| crystal | method | remark | result |
|---|---|---|---|
| cubic PtAl(100)/cubic TiN(100) | r2SCAN+rVV10 | - | interface separation energy 1.59 J m⁻²; shortest interfacial contact distance 2.06 angstrom; work function difference (PtAl minus TiN) 1.72 eV |
| orthorhombic CrB(010)/trigonal Ge<sub>2</sub>Sb<sub>2</sub>Te<sub>5</sub>(0001) | r2SCAN+rVV10 | this method failed a lab check: work of separation | interface separation energy 1.65 J m⁻² |
| Ir(001) on LaOCl(001) (matlockite structure) | r2SCAN+rVV10 | this method failed a lab check: a work of adhesion's change between two substrates | work of interfacial separation per unit area 0.82 J m⁻²; adhesion energy W<sub>ad</sub> (capped at twice the metal's surface energy) 0.82 J m⁻²; Young–Dupré contact angle 140 deg |
| cubic BaSe(100)/cubic CsPbF<sub>3</sub>(100), coincidence cell 3 | r2SCAN+rVV10 | - | interface separation energy 0.483 J m⁻²; shortest interfacial contact distance 2.60 angstrom; potential step due to the interface dipole 1.34 eV |
| cubic CaSe(100)/tetragonal BaHfN<sub>2</sub>(001) | r2SCAN+rVV10 | - | interface separation energy 0.982 J m⁻²; shortest interfacial contact distance 2.85 angstrom; potential step due to the interface dipole 2.52 eV |
| monoclinic Al<sub>2</sub>O<sub>3</sub>(100)/tetragonal MnO<sub>2</sub>(100) | r2SCAN+rVV10 | - | interface separation energy 1.10 J m⁻²; shortest interfacial contact distance 1.80 angstrom; potential step due to the interface dipole -1.03 eV |
| rhombohedral LaSb<sub>5</sub>O<sub>12</sub>(10-14)/monoclinic ScTaO<sub>4</sub>(110) | r2SCAN+rVV10 | - | interface separation energy 1.10 J m⁻²; shortest interfacial contact distance 1.99 angstrom; potential step due to the interface dipole 0.02 eV |
| Fm-3m NiSi2(111) on P-6m2 WC(10-11), fit 2 | r2SCAN+rVV10 | - | interface separation energy 3.19 J m⁻²; shortest interfacial contact distance 1.96 angstrom; work function difference (NiSi<sub>2</sub> minus WC) 0.405 eV |
| orthorhombic YF<sub>3</sub>(101)/hexagonal YSF(0001) | r2SCAN+rVV10 | - | interface separation energy 1.27 J m⁻²; shortest interfacial contact distance 2.17 angstrom; potential step due to the interface dipole -0.400 eV |
| Fm-3m KCl(110) on I-42d AgInSe2(101) | r2SCAN+rVV10 | - | interface separation energy 0.294 J m⁻²; shortest interfacial contact distance 2.55 angstrom; potential step due to the interface dipole -0.924 eV |
| rhombohedral RbHoSe<sub>2</sub>(10-11)/tetragonal AgGaS<sub>2</sub>(110) | r2SCAN+rVV10 | - | interface separation energy 0.44 J m⁻²; shortest interfacial contact distance 2.43 angstrom; potential step due to the interface dipole -1.99 eV |
| tetragonal CuAl<sub>2</sub>(211)/rhombohedral KDyS<sub>2</sub>(10-14) | r2SCAN+rVV10 | this method failed a lab check: work of separation | interface separation energy 0.89 J m⁻² |